[r²SCAN, intrinsic part, bands filled at 300 K] Zr4C3O [Cmmm]: collinear spin Hall conductivity from r2SCAN with spins parallel to the spin current = 79 ħ/e S/cm, r2SCAN SHC = -73 ħ/e S/cm